| crystal | space group | case | method | V/N [Å^3/atom] |
|---|---|---|---|---|
| orthorhombic HfRhPtAu | Pmmm, No. 47 | - | optB86b-vdW | 16.2 |
| orthorhombic Sr3CuAu2 | Pnma, No. 62 | - | r2SCAN meta-GGA | 29.3 |
| tetragonal Zr5GeSb2 | I4/mcm, No. 140 | - | r2SCAN meta-GGA | 21.2 |
| tetragonal V5Al4 | I4/mmm, No. 139 | +0.5% biaxial strain in the (110) plane | r2SCAN meta-GGA | 14.2 |
| orthorhombic Rb(H2)(SeH) | Pmc2_1, No. 26 | - | r²SCAN+rVV10 | 21.7 |
| Sr2TeSe2 | I4/mmm | at 2 GPa | vdW-DF-cx | 28.7 |
| CaAg2Al2 | I4/mmm | - | r2SCAN meta-GGA | 20.8 |
| orthorhombic RuOI2 | Immm, No. 71 | - | r²SCAN+rVV10 | 24.4 |
| Fe7Co | I4/mmm | - | r2SCAN meta-GGA | 11.6 |
| A15 Mo3Sn | - | - | HSE06 hybrid DFT | 16.3 |
| rhombohedral Al2N | R-3m, No. 166 | - | r²SCAN+D3(BJ) | 10.7 |
| orthorhombic Ti2VO6 | Ima2, No. 46 | - | r²SCAN+U | 11.4 |
| orthorhombic La3Ni2Pt2Ge4 | Immm, No. 71 | - | r2SCAN meta-GGA | 20.3 |
| Li3VSe2S2 | Cmm2 | - | r²SCAN+rVV10 | 26.6 |
| TixV1−xAl3 (x = 0.5) | I4/mmm, No. 139 | random solid solution | r2SCAN meta-GGA | 15.0 |
| orthorhombic Ho2Mn2O7 | Imm2, No. 44 | - | r²SCAN+U | 11.0 |